DFT results

- Ga2BiSb in P-4m2: r2SCAN+rVV10 elastic constant C11 95.4 GPa, elastic constant C12 18.4 GPa, elastic constant C13 36.2 GPa, elastic constant C33 77.9 GPa, elastic constant C44 37.8 GPa, elastic constant C66 20.4 GPa
- monoclinic Ca3Mo2O7 in Cc, No. 9: r2SCAN+U elastic constant C46 -3.5 GPa